Calculated properties

Calculations on Y2AgTe [R-3m] (temperature: 300, mass of: Ag, mass: 40.0) with Boltzmann equation in r2SCAN, with Ag's mass set to 40 yield a mean width of the phonons, as a share of their frequency, at 300 K by the Boltzmann equation in r2SCAN, with one element's mass changed of 3.67 %, a share of the lattice thermal conductivity that is tunnelling between modes at 300 K by the Boltzmann equation in r2SCAN, with one element's mass changed of 6.21 %, a share of the heat-carrying phonons' scattering that is by four-phonon collisions at 300 K by the Boltzmann equation in r2SCAN, with one element's mass changed of 6.3 % and a free path beyond which half of the heat is carried at 300 K by the Boltzmann equation in r2SCAN, with one element's mass changed of 8.8 nm.